First-principles data

Task: estimate the RPBE result for LuNi2B2C (I4/mmm).
Answer: compression modulus 178 GPa

Q: What does r2SCAN + spin-orbit coupling give for CB electrons in Au3 Nb1 Te4 (No. 215) (remark: The undoped crystal's own electrons and holes change the coefficient by 10 μV/K or more up to 10¹⁸ per cm³ at 900 K, and the second set's often at heavier doping and lower temperature too. Those values hang on the gap, and on giving electrons and holes the same relaxation time. r2SCAN usually makes a gap too narrow. HSE06 gives these bands a gap of 1.46 eV)?
A: The Seebeck coefficient at room temperature and a carrier concentration of 1e+18 cm⁻³ is -701 μV K⁻¹, the Seebeck coefficient at room temperature and a carrier concentration of 1e+19 cm⁻³ is -503 μV K⁻¹, the Seebeck coefficient at room temperature and a carrier concentration of 1e+20 cm⁻³ is -308 μV K⁻¹ and the Seebeck coefficient at room temperature and a carrier concentration of 1e+21 cm⁻³ is -134 μV K⁻¹.

Task: estimate the r2SCAN+rVV10 result for Ti(10-10) on HfS2(0001) (remark: this method failed a lab check: work of separation).
Answer: work of separation per unit area 2.39 J/m^2

Task: estimate the PET-OMAD-S+D3(BJ) (machine-learned potential) result for Bi1 Se3 Si1 (No. 162).
Answer: mean atomic volume 24.8 A^3/atom

Q: What does r2SCAN with HSE06 band edges give for interstitial Li in Li8Nb2O9 (P-1) (remark: further charges may be stable)?
A: The (+1/0) donor level above the valence band is 4.25 eV and the (+1/0) donor level below the conduction band is 0.69 eV.

Q: What does DFT-r2SCAN give for Co1 Sn4 Y2 (No. 38)?
A: The density of states at the Fermi level is 0.55 per eV per atom.

Task: estimate the MACE-MPA-0 (machine-learned potential) result for As1 Ge1 Pb3 Sb3 Sr2 (No. 8).
Answer: mean atomic volume 33.1 A^3/atom

Task: estimate the DFT-PBEsol result for C3 Nb2 Ru2 (No. 12) ((010) biaxial strain, ε = +1%).
Answer: mean atomic volume 11.8 A^3/atom

Task: estimate the DFT-r2SCAN result for MnCoGa2 (P4/mmm).
Answer: logarithmic volume derivative of the magnetic moment 0.79 and B 128 GPa

Task: estimate the r2SCAN+U result for Ni1 O6 Sr3 Zn1 (No. 167).
Answer: Sr-site V_zz -6.30 ×10²¹ V/m², η of the EFG at Sr 0.95, absolute value of eQV_zz/h at the strontium nucleus 46.5 MHz, max. NQR freq. (Sr) 7.14 MHz, Zn-site V_zz -4.90 ×10²¹ V/m² and η of the EFG at Zn 0.00

Task: estimate the DFT-r2SCAN result for Rh2AgB (R-3m).
Answer: resistivity × MFP, worst axis 13.0 ×10⁻¹⁶ Ω m²

Q: What does r2SCAN+rVV10 and r2SCAN give for PtP2S6 (C2)?
A: The C11 is 116 GPa, the C12 is 31.1 GPa, the C13 is 5.7 GPa, the C22 is 117 GPa, the C23 is 6.0 GPa and the C33 is 34.7 GPa.